Calculated properties

formula & symmetry & functional & result \\
\hline
InAlO$_3$ & R32 & LDA & unit-cell volume (hexagonal axes) 311.5 Å³; number of atoms in the cell 30 \\
AlIn2GaAsP3 & Cm & r²SCAN & unit cell volume 376.2 Å³; number of atoms in the cell 16 \\
ZrMo$_2$O$_7$ & P2$_1$/c & r2SCAN+rVV10 & conventional cell volume 936.8 Å³; number of formula units Z 8; volume per atom 11.71 Å³ \\
SmCrO3 & Pnma & rev-vdW-DF2 & unit-cell volume (Z = 4) 225.2 Å³; volume per atom 11.26 Å³ \\
RbPbVO$_5$ & C2/c & r²SCAN & unit cell volume 507.5 Å³; number of formula units Z 4 \\
Ca$_3$Ag$_8$ & Im$\bar{3}$m & MACE-MPA-0 (machine-learned potential) & conventional cell volume 1019 Å³; number of formula units Z 4 \\
Li$_3$BO$_3$ & P2$_1$/c & B3LYP & volume of the conventional unit cell 245.0 Å³; number of atoms in the cell 28 \\
PtTe$_2$ & Pa$\bar{3}$ & PET-MAD-S 1.6 (machine-learned potential) & cell volume 298.3 Å³; number of atoms in the cell 12 \\
Mg5ZnO6 & P31m & SevenNet-l3i5 (machine-learned potential) & unit-cell volume 147.3 Å³; number of formula units Z 1 \\
Bi$_2$CdS$_4$ & C2/m & r2SCAN0 & volume of the conventional unit cell (28 atoms) 710.1 Å³ \\
Nb & - & LDA & cell volume 34.26 Å³; number of atoms in the cell 2 \\
SnGe$_7$C$_4$ & P3m1 & PBEsol & unit cell volume 189.9 Å³; number of atoms in the cell 12 \\
BaF$_2$ & P4/nmm & PBE & unit-cell volume 112.9 Å³; number of atoms in the cell 6 \\
Ti2Co3Al & Cmmm & r²SCAN & unit-cell volume (12 atoms) 152.2 Å³ \\
CuAl$_6$ & I4/mmm & EAM (force field) & cell volume (Z = 2) 209.8 Å³ \\
TiIrPdAl & I$\bar{4}$m2 & r²SCAN & unit-cell volume (8 atoms) 116.0 Å³; volume per atom 14.50 Å³ \\